crystal & space group & case & method & remark & result \\
\hline
Rb$_2$Bi$_2$Se$_3$O$_9$F$_2$ & Cm, #8 & $\mathrm{F_{O}}$, 2a position with (x, y, z) = (0.94, 0, 0.42) & r2SCAN with HSE06 band edges & further charges may be stable & number of unpaired electrons in the +1 charge state 0.00; number of unpaired electrons in the 0 charge state 1; number of unpaired electrons in the -1 charge state 0.00 \\
cubic GaSb (110)/cubic CdSe (110) & - & - & hybrid DFT (HSE06) & this method missed its lab check & electron barrier from the substrate into the film 0.74 eV \\
Ca$_4$NPTe & Cmcm, #63 & - & DFT (r2SCAN) & - & a 6.624 Å; b lattice parameter 15.37 Å; c 6.640 Å; crystal density 3.270 g/cm^3; mean NN distance 2.582 Å; Te–neighbour distance averaged over the 9 closest atoms 3.266 Å \\
Co$_3$Rh$_2$ & I4/mmm, #139 & under 2 GPa & MACE-MPA-0 (machine-learned potential) & - & V/N 12.3 Å³/atom \\
GaTaHf$_3$Si(20$\bar{1}$) surface & C2, #5 & - & DFT (r2SCAN) & - & surface energy per unit area 2.41 J m-2 \\
AlZr$_2$C MAX phase(10$\bar{1}$0) surface & P6$_3$/mmc, #194 & - & DFT (PBEsol) & - & surface energy per unit area 1.84 J m-2 \\
Bi3Ni on amorphous ZrO2 & - & - & DFT (r2SCAN) & a learned potential made the glass & metal work function after separation from the dielectric 4.03 eV; work of adhesion W$_{ad}$ for rigid separation 0.147 J m-2 \\
copper metavanadate & P$\bar{1}$, #2 & - & hybrid DFT (HSE06) & - & largest O–ligand distance in the first coordination shell 1.974 Å \\
lanthanum oxyorthosilicate & C2/c, #15 & hole-type charge carriers & r2SCAN+SOC & - & Seebeck coefficient S at T = 900 K and doping concentration 1e+18 cm⁻³ 752 uV/K; Seebeck coefficient S at T = 900 K and doping concentration 1e+19 cm⁻³ 553 uV/K; Seebeck coefficient S at T = 900 K and doping concentration 1e+20 cm⁻³ 355 uV/K; Seebeck coefficient S at T = 900 K and doping concentration 1e+21 cm⁻³ 157 uV/K \\
AuZr$_6$Te$_2$ & P$\bar{6}$2m, #189 & - & DFT (r2SCAN) & - & V/N 22.2 Å³/atom \\
Au$_3$Ag$_2$Ba$_8$ & Cmmm, #65 & - & DFT (r2SCAN) & - & reflectance trough wavelength 460 nm; reflectance at the dip 17 % \\
ScI3 & R-3 & Se on I's site, in the growth that favours it most & r2SCAN+rVV10 with HSE06 band edges & - & formation energy at the VBM for charge state +1 1.40 eV; formation energy at the VBM for charge state 0 1.89 eV; formation energy at the VBM for charge state -1 2.78 eV \\
ordered Ga$_{0.5}$Al$_{2.5}$N$_2$P & P3m1, #156 & - & DFT (r2SCAN) & - & lowest zone-centre optic mode frequency (negative when imaginary) 68.96 1/cm \\
YTbK$_2$Se$_4$ & P2/m, #10 & - & r2SCAN+rVV10 & - & V/N 28.6 Å³/atom \\
Tl$_2$TeI$_2$Cl$_4$ & I4/m, #87 & - & r2SCAN+rVV10 & - & avg. Bader charge (Tl) 0.72 e; avg. Bader charge (Te) 1.54 e; avg. Bader charge (I) -0.33 e; avg. Bader charge (Cl) -0.58 e \\
ZrHf2S2Se4 & P3m1 & - & PET-OMat-S+D3(BJ) (machine-learned potential) & - & lowest zone-centre optic mode frequency (negative when imaginary) 22.38 1/cm \\
4H-silicon carbide & - & nearest-neighbor $\mathrm{P_{Si}}$–$\mathrm{V_{Si}}$ pair & hybrid DFT (HSE06) & P_Si–v_Si(+1) can rearrange into a lower defect; P_Si–v_Si can rearrange into a lower defect; another spin is within 0.1 eV & net spin moment at charge +1 0 μ_B \\
CoCu2Al4 & R-3m & (11-20) surface, 4.1 Å film & EAM (force field) & - & surface energy per unit area 1.49 J m-2 \\
IrPTe & Pbca & - & DFT (r2SCAN) & - & electron density-of-states effective mass 0.88 m0; conduction-band effective DOS at 300 K 2.1e+19 cm^-3; gap to the next-higher conduction band 0.17 eV; m$_h$ 0.59 m0; m*$_{DOS}$,h 1.1 m0; effective valence band density of states (300 K) 3e+19 cm^-3 \\
Mg$_5$BaSb$_4$ & P$\bar{3}$m1, #164 & - & HSE06+SOC & - & S$_a$ (undoped, 600 K) -426 uV/K; S$_a$ (undoped, 900 K) -327 uV/K; undoped thermopower at 600 K with ∇T along c 317 uV/K; undoped thermopower at 900 K with ∇T along c 172 uV/K \\
InCsCl$_3$ & Pm$\bar{3}$m, #221 & - & DFT (LDA) & - & density of states within about 0.2 eV of the Fermi energy 0.174 states/eV per atom \\
tetragonal Cu₂MoSe₄ & P4̄2m, tetragonal & Sm atom occupying a Cu lattice site, in the growth that favours it most & r2SCAN+rVV10 with HSE06 band edges & further charges may be stable & defect formation energy with E$_F$ halfway between the VBM and CBM 3.18 eV \\
BiPd$_4$As$_3$(010) surface & Imm2, #44 & 18.0-Å-thick slab & optB88-vdW & doubtful: it includes the strain energy of another functional's geometry & surface energy per unit area 1.11 J m-2 \\
IrCoY & Imma, #74 & - & r2SCAN+SOC & - & orbital magnetic moment of cobalt with spins along the b axis 0.086 μ_B \\
monoclinic HfTe$_3$ (001) on a rhombohedral AlF$_3$ (11$\bar{2}$0) substrate & - & - & r2SCAN+rVV10 & - & d$_{min}$ (film–substrate) 3.42 Å; interface dipole -0.28 eV \\
R3m ZrCl2(0001) on R-3m NaInSe2(10-14) & - & - & r2SCAN+rVV10 & - & work of separation (WoS) 0.24 J m-2; d$_{min}$ (film–substrate) 3.57 Å; interface dipole -0.17 eV \\
Er$_2$Cs$_3$I$_9$ & P6$_3$/mmc, #194 & - & r2SCAN+rVV10 & - & average phonon frequency of the Cs atoms 37 1/cm; average phonon frequency of the Er atoms 101 1/cm; average phonon frequency of the I atoms 70 1/cm \\
Au$_4$Pt$_2$Ca & I4/mmm, #139 & - & DFT (r2SCAN) & - & 11 component of the elastic stiffness tensor in Voigt notation 184 GPa; 12 component of the elastic stiffness tensor in Voigt notation 145 GPa; 13 component of the elastic stiffness tensor in Voigt notation 105 GPa; 33 component of the elastic stiffness tensor in Voigt notation 227 GPa; 44 component of the elastic stiffness tensor in Voigt notation 29.8 GPa; 66 component of the elastic stiffness tensor in Voigt notation 64.5 GPa \\
gamma-germanium nitride & Fd$\bar{3}$m, #227 & - & r2SCAN+SOC & - & V/N 9.9 Å³/atom \\
δ-SnAu & - & $\mathrm{Si_{Au}}$, 1/16 substitution & DFT (r2SCAN) & - & substitutional energy 1.20 eV \\
ordered Zn$_{0.2}$Cd$_{0.8}$Se$_{0.4}$Te$_{0.6}$ & Cm, #8 & - & revTPSS & - & theoretical lowest direct bandgap 0.559 eV \\
Sc$_4$C$_5$ & Pbam, #55 & - & DFT (r2SCAN) & - & avg. Bader charge (Sc) 1.70 e; avg. Bader charge (C) -1.36 e \\